When ZrHfCl8 (P2) is calculated with DFT (LDA), the unit cell volume is 242.8 Å³ and the number of atoms in the cell is 10.
When SrNaB5O9 (P1) is calculated with r2SCAN+rVV10, the unit cell volume (16 atoms) is 199.0 Å³.
When PtCoMg2Sb2 (P-4m2) is calculated with DFT-HSE06, the unit cell volume (6 atoms) is 115.4 Å³ and the volume per atom is 19.24 Å³.
We ran PET-OMat-S (machine-learned potential) on Zr3TaSi2 (P-3m1) and found that its unit cell volume (6 atoms) is 110.5 Å³.
When InGa5As4 (R3m) is calculated with r2SCAN+rVV10, the unit cell volume (hexagonal axes) is 707.4 Å³ and the number of formula units Z is 3.
We ran HISS on GaNi2Mg (P4/mmm) (remark: doubtful: it relaxed to a cell whose proportions differ from the given one's by over 8%) and found that its unit cell volume is 49.69 Å³ and its number of atoms in the cell is 4.
When 1T-PdSe2 (P-3m1) is calculated with vdW-DF2, the unit cell volume (3 atoms) is 70.93 Å³.
We ran DFT-PBEsol on Ge3C (P-3m1) and found that its unit cell volume is 136.0 Å³ and its number of atoms in the cell is 8.
We ran r2SCAN+rVV10 on ZnAuTi2Sb3 (Cm) and found that its unit cell volume (Z = 8) is 1124 Å³ and its volume per atom is 20.07 Å³.
We ran MACE-MPA-0 (machine-learned potential) on GeSb2Te4 (I-4m2) and found that its unit cell volume is 449.2 Å³ and its number of atoms in the cell is 14.
We ran DFT-r2SCAN on TaSi (Immm) and found that its unit cell volume is 130.7 Å³ and its number of formula units Z is 4.
When K2Fr4ICl5 (P-3m1) is calculated with PET-MAD-S 1.6 (machine-learned potential), the unit cell volume is 505.3 Å³, the number of formula units Z is 1 and the volume per atom is 42.11 Å³.